* TaW5 (Cmmm), -3.6% uniaxial strain along [001]: DFT-HSE06 average volume per atom 15.9 A^3/atom
* Ni2MgTeO6 (P2_1/c): r2SCAN+U bulk modulus B 146 GPa
* CrRu2 intermetallic (C2/m), (100)-oriented surface, 18.5 Å thin film: r2SCAN+rVV10 N(E) within ~0.2 eV of EF 0.998 states/eV per atom
* barium tantalum niobium oxide (Ba2TaNbO6) (Fm-3m), indium incorporated on the tantalum sublattice, substituted fraction x = 1/4: DFT-r2SCAN (remark: doubtful) N(E) within ~0.4 eV of EF 0.322 states/eV per atom
* BiPbO2F (P3m1): r2SCAN+rVV10 formation energy from the elements -1.69 eV atom⁻¹
* sodium nickel neptunium sulfide (Na2Ni2NpS4) (C2/m): DFT-r2SCAN average volume per atom 19.5 A^3/atom
* LaSb3O9 (Cmcm), F on O's site, site 8f at 0 0.16 0.62, in the growth that favours it most: r2SCAN with HSE06 band edges (remark: further charges may be stable) formation energy in the +1 charge state with the Fermi level at the valence band maximum -1.60 eV, formation energy in the -1 charge state with the Fermi level at the valence band maximum 4.94 eV
* barium gadolinium oxide (Ba3Gd4O9) (R32): DFT-r2SCAN calculated smallest direct band-gap energy Eg,dir 3.54 eV
* AuAsOS (P2_1): DFT-r2SCAN highest LO frequency of the IR-active modes 818 cm-1
* Zn2NpI8 (C2/m): r2SCAN+rVV10 calculated smallest direct band-gap energy Eg,dir 0.80 eV, calculated Eg (with SOC) 0.68 eV
* Na5Nd3Bi2O10 (P-1): DFT-HSE06 (remark: 4f levels left out) calculated smallest direct band-gap energy Eg,dir 3.70 eV, calculated Eg (with SOC) 3.32 eV
* calcium zinc hafnium nitride (CaZnHf2N4) (Cmcm), lutetium incorporated on the calcium sublattice, substituted fraction x = 1/4: DFT-r2SCAN a-axis lattice constant 3.247 Å, b lattice parameter 10.82 Å, cell parameter along the c axis 11.23 Å, mean dopant–neighbour distance over the 2 closest atoms 2.297 Å, relative change in volume per atom -1.409 %
* molybdenum diboride (MoB2) (P6_3/mmc): DFT-r2SCAN real part of the relative permittivity at 633 nm -3.6, imaginary part of the dielectric constant at a wavelength of 633 nm 15
* AlIn5N3As3 (P3m1): DFT-PBEsol average volume per atom 20.4 A^3/atom
* potassium uranium tantalum oxide (K2U3TaO12) (C2/m): r2SCAN+U average volume per atom 18.6 A^3/atom
* CuC3NH4I, neutral H vacancy (site 4 of 4) in a sheet, 40-atom cell: DFT-PBEsol (remark: doubtful) electron affinity 4.48 eV
* W3Mo intermetallic (R-3m): DFT-r2SCAN bare intraband plasma frequency ħω_p 7.62 eV, energy of the lowest-lying plasmon 10.60 eV, αs (opaque sample) 37 %, daylight transmission at 10 nm thickness 16 %, hyperbolic window width 0.00 eV, average imaginary part of the interband relative permittivity (800–2500 nm) 20
* Hg4Te3S (P-4m2): r2SCAN + SOC (remark: The undoped crystal's own electrons and holes change the coefficient by 10 μV/K or more up to 10¹⁹ per cm³ at 300 K, up to 10²⁰ at 600 K and up to 10²⁰ at 900 K, and the second set's often at heavier doping and lower temperature too. Those values, of which some even have their sign reversed, hang on the gap, and on giving electrons and holes the same relaxation time. r2SCAN usually makes a gap too narrow) relaxation-time-normalized electrical conductivity of the undoped crystal parallel to the a axis at 300 K 0.61 ×10¹⁸ per Ω m s, relaxation-time-normalized electrical conductivity of the undoped crystal parallel to the a axis at 600 K 1.9 ×10¹⁸ per Ω m s, relaxation-time-normalized electrical conductivity of the undoped crystal parallel to the a axis at 900 K 3.6 ×10¹⁸ per Ω m s, intrinsic c-axis conductivity per unit relaxation time (σc/τ) at T = 300 K 0.57 ×10¹⁸ per Ω m s, intrinsic c-axis conductivity per unit relaxation time (σc/τ) at T = 600 K 1.7 ×10¹⁸ per Ω m s, intrinsic c-axis conductivity per unit relaxation time (σc/τ) at T = 900 K 3.0 ×10¹⁸ per Ω m s
* copper(I) sulfate (Cu2SO4) (C2/c): DFT-r2SCAN Froehlich coupling parameter of the electron polaron 3.19, binding energy of the electron polaron 109 meV, electron polaron effective mass 1.6 m_e, hole Fröhlich parameter αh 6.28, average energy of the polar longitudinal-optic modes 33 meV
* strontium iron oxide (Sr3Fe2O5) (Immm): r2SCAN+U and HSE06 high-frequency dielectric constant ε∞ 4.39, ionic permittivity 9.61, refractive index (RI) 2.09, Δn 0.213, sub-gap reflectivity R 0.125, electronic polarizability 18.4 Å³ per formula unit
* barium rhodium platinum antimonide (Ba2RhPt3Sb4) (P-4m2): DFT-r2SCAN real part of the relative permittivity at 633 nm -1.3, imaginary part of the dielectric constant at a wavelength of 633 nm 11
* ε1-Cu3Ge (Pmmn), +2% biaxial strain in the (010) plane: MS1 N(E) within ~0.2 eV of EF 0.275 states/eV per atom
* BaPd2Sn2 intermetallic (C2/m): DFT-r2SCAN 5p orbital population per Sn atom (occupied states) 2.9, EF-referenced center of mass of the occupied Sn 5p partial DOS -2.58 eV
* La2Ir4ZnGa3 intermetallic (P-4m2): DFT-r2SCAN average La Bader charge 1.67 e, average Ir Bader charge -1.23 e, average Zn Bader charge 0.32 e, average Ga Bader charge 0.42 e